Simulation summary

Q: What does SevenNet-0 (machine-learned potential) give for LaAuSi (I41md)?
A: The cell volume is 282.1 Å³, the number of atoms in the cell is 12 and the volume per atom is 23.51 Å³.

Q: What does PET-OMat-S (machine-learned potential) give for hexagonal LaPO4?
A: The volume of the conventional unit cell (18 atoms) is 297.4 Å³.

Q: What does PBE give for TiTaN2 (P-3m1)?
A: The cell volume V is 41.74 Å³ and the number of formula units Z is 1.

Q: What does PET-OMat-S (machine-learned potential) give for ordered Mg0.4Zn0.6S0.2Se0.8 (R3m)?
A: The unit-cell volume (hexagonal axes) is 725.7 Å³ and the number of atoms in the cell is 30.

Task: estimate the LDA result for HgMg7S6Se2 (Cm).
Answer: unit cell volume 753.3 Å³ and number of formula units Z 2

Task: estimate the rMS-RPBEl result for ZrTiCSe (R3m).
Answer: volume of the unit cell (hexagonal axes, Z = 3) 179.3 Å³ and volume per atom 14.94 Å³

Task: estimate the r²SCAN+rVV10 result for Bi2IrO5 (Immm).
Answer: unit cell volume 216.2 Å³ and number of formula units Z 2

Task: estimate the r2SCAN result for CsPbBr3 (P4/mbm).
Answer: unit cell volume (10 atoms) 407.7 Å³

Task: estimate the PBEsol result for Ca2ScRuO6 (C2/m).
Answer: unit cell volume 235.6 Å³, number of formula units Z 2 and volume per atom 11.78 Å³

Task: estimate the r2SCAN result for CePt4Al4 (I4/m).
Answer: cell volume (Z = 2) 345.4 Å³ and volume per atom 19.19 Å³

Task: estimate the r²SCAN+D3(BJ)-ATM result for WCu3 (Pmm2).
Answer: unit cell volume (Z = 1) 50.61 Å³

Task: estimate the PBEsol result for Ti2CN (Pmm2).
Answer: volume of the conventional unit cell (Z = 1) 40.07 Å³